Computed values

Formula; Symmetry; Method; Remark; Result
InGaAlSb3; Imm2; HSE06+SOC; -; "intrinsic conductivity normalised by the relaxation time τ at 600 K 0.0019 ×10¹⁸ per Ω m s; intrinsic conductivity normalised by the relaxation time τ at 900 K 0.044 ×10¹⁸ per Ω m s"
cesium telluride (Cs2Te2); Pbam; r²SCAN+SOC; The undoped crystal's own electrons and holes change the coefficient by 10 μV/K or more up to 10¹⁸ per cm³ at 900 K, and the second set's often at heavier doping and lower temperature too. Those values hang on the gap, and on giving electrons and holes the same relaxation time. r2SCAN usually makes a gap too narrow. HSE06 gives these bands a gap of 1.74 eV; "intrinsic conductivity normalised by the relaxation time τ at 600 K 3.2e-05 ×10¹⁸ per Ω m s; intrinsic conductivity normalised by the relaxation time τ at 900 K 0.0034 ×10¹⁸ per Ω m s"
α-arsenic telluride; C2/m; HSE06+SOC; -; "σ3/τ (undoped, 300 K) 3.4e-06 ×10¹⁸ per Ω m s; σ3/τ (undoped, 600 K) 0.0083 ×10¹⁸ per Ω m s; σ3/τ (undoped, 900 K) 0.15 ×10¹⁸ per Ω m s"
potassium neodymium telluride (KNdTe2); R-3m; r²SCAN+SOC; -; "undoped electrical conductivity over relaxation time along the a axis at 600 K 4.6e-05 ×10¹⁸ per Ω m s; undoped electrical conductivity over relaxation time along the a axis at 900 K 0.0048 ×10¹⁸ per Ω m s; σc/τ (undoped, 600 K) 1.5e-05 ×10¹⁸ per Ω m s; σc/τ (undoped, 900 K) 0.0016 ×10¹⁸ per Ω m s"
CuGeSiP3; Cm; r²SCAN+SOC; The undoped crystal's own electrons and holes change the coefficient by 10 μV/K or more up to 10²⁰ per cm³ at 300 K, up to 10²⁰ at 600 K and up to 10²⁰ at 900 K, and the second set's often at heavier doping and lower temperature too. Those values, of which some even have their sign reversed, hang on the overlap, and on giving electrons and holes the same relaxation time. r2SCAN can close a real gap. HSE06 gives these bands a gap of 0.37 eV; "intrinsic conductivity normalised by the relaxation time τ at 300 K 6.1 ×10¹⁸ per Ω m s; intrinsic conductivity normalised by the relaxation time τ at 600 K 12 ×10¹⁸ per Ω m s; intrinsic conductivity normalised by the relaxation time τ at 900 K 18 ×10¹⁸ per Ω m s"
GeSiSe3; C2/m; HSE06+SOC; -; intrinsic conductivity normalised by the relaxation time τ at 900 K 0.00060 ×10¹⁸ per Ω m s
silver gold fluoride (Ag5AuF6); C2/m; r²SCAN+SOC; The undoped crystal's own electrons and holes change the coefficient by 10 μV/K or more up to 10¹⁸ per cm³ at 600 K and up to 10²⁰ at 900 K, and the second set's often at heavier doping and lower temperature too. Those values, of which some even have their sign reversed, hang on the gap, and on giving electrons and holes the same relaxation time. r2SCAN usually makes a gap too narrow. HSE06 gives these bands a gap of 1.76 eV; "intrinsic conductivity normalised by the relaxation time τ at 600 K 0.012 ×10¹⁸ per Ω m s; intrinsic conductivity normalised by the relaxation time τ at 900 K 0.20 ×10¹⁸ per Ω m s"
palladium dioxide; Pnnm; r²SCAN+SOC; The undoped crystal's own electrons and holes change the coefficient by 10 μV/K or more up to 10²⁰ per cm³ at 600 K and up to 10²¹ at 900 K, and the second set's often at heavier doping and lower temperature too. Those values, of which some even have their sign reversed, hang on the gap, and on giving electrons and holes the same relaxation time. r2SCAN usually makes a gap too narrow. HSE06 gives these bands a gap of 1.41 eV; "intrinsic conductivity normalised by the relaxation time τ at 300 K 0.0012 ×10¹⁸ per Ω m s; intrinsic conductivity normalised by the relaxation time τ at 600 K 0.28 ×10¹⁸ per Ω m s; intrinsic conductivity normalised by the relaxation time τ at 900 K 2.4 ×10¹⁸ per Ω m s"
KC6O3NH2Cl2; P-1; r²SCAN+SOC; -; intrinsic conductivity normalised by the relaxation time τ at 900 K 0.00081 ×10¹⁸ per Ω m s
rubidium mercury palladium chloride (Rb2Hg2PdCl8); C2/m; r²SCAN+SOC; The holes are so heavy that they may hop rather than move in bands, which the calculation assumes; intrinsic conductivity normalised by the relaxation time τ at 900 K 9.9e-05 ×10¹⁸ per Ω m s
yttrium silver silicide (YAgSi); P-62m; r²SCAN+SOC; The undoped crystal's own electrons and holes change the coefficient by 10 μV/K or more up to 10²⁰ per cm³ at 300 K, up to 10²¹ at 600 K and up to 10²¹ at 900 K, and the second set's often at heavier doping and lower temperature too. Those values, of which some even have their sign reversed, hang on the overlap, and on giving electrons and holes the same relaxation time. r2SCAN can close a real gap. HSE06 gives these bands no gap; "intrinsic conductivity normalised by the relaxation time τ at 300 K 34 ×10¹⁸ per Ω m s; intrinsic conductivity normalised by the relaxation time τ at 600 K 39 ×10¹⁸ per Ω m s; intrinsic conductivity normalised by the relaxation time τ at 900 K 44 ×10¹⁸ per Ω m s"
Bi3AsTe3; P21/m; HSE06+SOC; -; "σ3/τ (undoped, 300 K) 2.6 ×10¹⁸ per Ω m s; σ3/τ (undoped, 600 K) 8.5 ×10¹⁸ per Ω m s; σ3/τ (undoped, 900 K) 16 ×10¹⁸ per Ω m s"
hexagonal GST; P-3m1; r²SCAN+SOC; The undoped crystal's own electrons and holes change the coefficient by 10 μV/K or more up to 10¹⁹ per cm³ at 300 K, up to 10²⁰ at 600 K and up to 10²⁰ at 900 K, and the second set's often at heavier doping and lower temperature too. Those values, of which some even have their sign reversed, hang on the gap, and on giving electrons and holes the same relaxation time. r2SCAN usually makes a gap too narrow. HSE06 gives these bands a gap of 0.09 eV; "undoped electrical conductivity over relaxation time along the a axis at 300 K 3.1 ×10¹⁸ per Ω m s; undoped electrical conductivity over relaxation time along the a axis at 600 K 11 ×10¹⁸ per Ω m s; undoped electrical conductivity over relaxation time along the a axis at 900 K 19 ×10¹⁸ per Ω m s; σc/τ (undoped, 300 K) 1.1 ×10¹⁸ per Ω m s; σc/τ (undoped, 600 K) 4.3 ×10¹⁸ per Ω m s; σc/τ (undoped, 900 K) 7.7 ×10¹⁸ per Ω m s"
Bi3AsS3; P21/m; r²SCAN+SOC; The undoped crystal's own electrons and holes change the coefficient by 10 μV/K or more up to 10¹⁹ per cm³ at 300 K, up to 10²⁰ at 600 K and up to 10²⁰ at 900 K, and the second set's often at heavier doping and lower temperature too. Those values hang on the gap, and on giving electrons and holes the same relaxation time. r2SCAN usually makes a gap too narrow. HSE06 gives these bands a gap of 0.05 eV; "σ3/τ (undoped, 300 K) 0.14 ×10¹⁸ per Ω m s; σ3/τ (undoped, 600 K) 0.66 ×10¹⁸ per Ω m s; σ3/τ (undoped, 900 K) 1.5 ×10¹⁸ per Ω m s"
LaCuSe2; P21/c; HSE06+SOC; -; intrinsic conductivity normalised by the relaxation time τ at 900 K 0.00013 ×10¹⁸ per Ω m s
NbCoSn half-Heusler; -; r²SCAN+SOC; The undoped crystal's own electrons and holes change the coefficient by 10 μV/K or more up to 10¹⁹ per cm³ at 900 K, and the second set's often at heavier doping and lower temperature too. Those values hang on the gap, and on giving electrons and holes the same relaxation time. HSE06 gives these bands a gap of 1.41 eV; "intrinsic conductivity normalised by the relaxation time τ at 600 K 0.00041 ×10¹⁸ per Ω m s; intrinsic conductivity normalised by the relaxation time τ at 900 K 0.032 ×10¹⁸ per Ω m s"